{"formula": "Pd3V", "sg": "Pm-3m", "xc": "SCAN+rVV10", "volume of the conventional unit cell (Z = 1) [Å³]": 56.90}
{"formula": "Al3InGa2P2Sb4", "sg": "C2", "xc": "PET-MAD-S 1.6 (machine-learned potential)", "conventional cell volume (24 atoms) [Å³]": 644.9}
{"formula": "AlSc2Zn", "sg": "P4/mmm", "xc": "DFT-r2SCAN", "cell volume (Z = 1) [Å³]": 75.42, "volume per atom [Å³]": 18.85}
{"formula": "AuLi2Zn", "sg": "F-43m", "xc": "DFT-r2SCAN", "cell volume (Z = 4) [Å³]": 233.6}
{"formula": "GaPd2RhSc4", "sg": "R-3m", "xc": "DFT-PBEsol", "unit cell volume (hexagonal axes, 24 atoms) [Å³]": 417.1}
{"formula": "Sc5Ni4Ge6", "sg": "Immm", "xc": "DFT-r2SCAN", "unit cell volume (Z = 2) [Å³]": 483.9, "volume per atom [Å³]": 16.13}
{"formula": "sinoite (N2OSi2)", "xc": "DFT-HSE06", "unit cell volume [Å³]": 237.8, "number of atoms in the cell": 20}
{"formula": "Ag2Au2CaSi4Sr", "sg": "C222", "xc": "DFT-PBEsol", "conventional cell volume [Å³]": 378.8, "number of formula units Z": 2}
{"formula": "PdSb3Zr2", "sg": "P-4m2", "xc": "MACE-MPA-0 (machine-learned potential)", "volume of the conventional unit cell (Z = 1) [Å³]": 132.8}
{"formula": "Cs3Sb7", "sg": "P63mc", "xc": "DFT-r2SCAN", "volume of the conventional unit cell [Å³]": 1362, "number of formula units Z": 2}
{"formula": "FeNa2O3", "sg": "Cmc21", "xc": "DFT-r2SCAN", "conventional cell volume [Å³]": 334.1, "number of atoms in the cell": 24, "volume per atom [Å³]": 13.92}
{"formula": "As2NNi2Sr2", "sg": "P-1", "xc": "DFT-r2SCAN", "unit-cell volume [Å³]": 132.1, "number of formula units Z": 1}